First-principles data

Q: What does PET-OMAD-S (machine-learned potential) give for MgZn3S4 (space group P3m1, No. 156)?
A: The cell volume V is 160.1 Å³ and the number of formula units Z is 1.

Q: What does MACE-MPA-0 (machine-learned potential) give for Lu2PtAl3 (space group R-3m, No. 166)?
A: The cell volume V (hexagonal axes, 18 atoms) is 335.9 Å³.

Task: estimate the PET-OMAD-S (machine-learned potential) result for InAlZn2 (space group P4/mmm, No. 123).
Answer: cell volume V 70.31 Å³ and number of formula units Z 1

Task: estimate the DFT-PBEsol result for RbCs2OCl (space group P4/mbm, No. 127).
Answer: cell volume V 338.9 Å³, number of formula units Z 2 and volume per atom 33.89 Å³

Task: estimate the MACE-MPA-0 (machine-learned potential) result for α-AlAsO4.
Answer: cell volume V 266.4 Å³ and number of atoms in the cell 18

Task: estimate the DFT-r2SCAN result for fcc Ca.
Answer: cell volume V (4 atoms) 172.5 Å³ and volume per atom 43.11 Å³

Q: What does LDA+U give for Cs2RbCrF6 (space group Fm-3m, No. 225)?
A: The cell volume V (40 atoms) is 711.5 Å³.

Q: What does BLYP give for SrMg5 (space group P6/mmm, No. 191)?
A: The cell volume V is 169.9 Å³, the number of atoms in the cell is 6 and the volume per atom is 28.32 Å³.

Q: What does PET-OMat-S (machine-learned potential) give for MnIrNiAl (space group Pmmm) (remark: doubtful: it relaxed to a cell whose proportions differ from the given one's by over 8%)?
A: The cell volume V (Z = 1) is 52.72 Å³.

Task: estimate the DFT-r2SCAN result for Ca2CdBi2 (space group Cmc21, No. 36).
Answer: cell volume V 629.9 Å³ and number of atoms in the cell 20

Task: estimate the DFT-r2SCAN result for Li3Sn (space group Fm-3m, No. 225).
Answer: cell volume V 286.3 Å³, number of formula units Z 4 and volume per atom 17.90 Å³

Q: What does r²SCAN+rVV10 give for Hg4SiGe3Te4 (space group P3m1)?
A: The cell volume V (12 atoms) is 322.0 Å³.

Task: estimate the rigid-ion Morse (force field) result for MgZnAl4O8 (space group F-43m, No. 216).
Answer: cell volume V 524.0 Å³, number of formula units Z 4 and volume per atom 9.357 Å³

Q: What does r²SCAN+rVV10 give for CuGe2Sb2 (space group R3, No. 146)?
A: The cell volume V (hexagonal axes, 120 atoms) is 3067 Å³.

Task: estimate the DFT-r2SCAN result for Ag2HfSO6 (space group Fm-3m, No. 225).
Answer: cell volume V 418.0 Å³ and number of atoms in the cell 40

Task: estimate the DFT-PBEsol result for Nb6MoRh (space group Cmmm, No. 65).
Answer: cell volume V (Z = 2) 265.8 Å³

Task: estimate the DFT-r2SCAN result for NaSr4SnSe2S2 (space group Pmmn, No. 59).
Answer: cell volume V (80 atoms) 2370 Å³

Q: What does DFT-PBE give for CuScO2 (space group P-6m2, No. 187)?
A: The cell volume V is 49.94 Å³ and the number of formula units Z is 1.

Q: What does DFT-r2SCAN give for InB3As2Sb2 (space group R3m, No. 160)?
A: The cell volume V (hexagonal axes) is 463.7 Å³ and the number of formula units Z is 3.

Q: What does DFT-r2SCAN give for Li4FeSbTe2O12 (space group P1, No. 1)?
A: The cell volume V is 201.0 Å³ and the number of atoms in the cell is 20.

Q: What does DFT-r2SCAN give for MgTaPtAu (space group P4mm)?
A: The cell volume V (Z = 1) is 66.37 Å³.

Q: What does DFT-r2SCAN give for TiNb7N12 (space group Pmm2)?
A: The cell volume V is 203.8 Å³ and the number of formula units Z is 1.

Q: What does DFT-r2SCAN give for L10 martensite Ni2FeGa?
A: The cell volume V is 93.28 Å³ and the number of atoms in the cell is 8.

Task: estimate the DFT-r2SCAN result for LuTa8Ru (space group P4/nmm, No. 129).
Answer: cell volume V (20 atoms) 369.8 Å³

Task: estimate the DFT-PBE result for WSeO6 (space group Pmma, No. 51).
Answer: cell volume V 232.3 Å³ and number of formula units Z 2

Q: What does r²SCAN+rVV10 give for SrYTe2 (space group P4/mmm, No. 123)?
A: The cell volume V is 128.9 Å³ and the number of atoms in the cell is 4.

Task: estimate the DFT-r2SCAN result for CuSbF6 (space group R-3, No. 148).
Answer: cell volume V (hexagonal axes, Z = 3) 356.4 Å³ and volume per atom 14.85 Å³

Q: What does r²SCAN+rVV10 give for Ga5As4P (space group P63/mmc, No. 194)?
A: The cell volume V is 445.8 Å³ and the number of formula units Z is 2.

Task: estimate the PET-OMAD-S (machine-learned potential) result for CdZn5TeS2Se3 (space group Cm, No. 8).
Answer: cell volume V 553.1 Å³ and number of atoms in the cell 24

Task: estimate the PET-OMAD-S (machine-learned potential) result for HfZrTi2Nb2N6 (space group C2, No. 5).
Answer: cell volume V 252.3 Å³ and number of formula units Z 2

Task: estimate the r²SCAN+U result for Ca3Co2O5 (space group P-3m1, No. 164).
Answer: cell volume V 119.0 Å³ and number of atoms in the cell 10

Task: estimate the DFT (LDA) result for SrCaNCl (space group R-3m).
Answer: cell volume V (hexagonal axes, 24 atoms) 470.9 Å³